DFT results

| crystal | symmetry | functional | cell volume [Å³] | number of formula units Z |
|---|---|---|---|---|
| WPd7 | I4/mmm | MACE-MPA-0 (machine-learned potential) | 244.7 | 2 |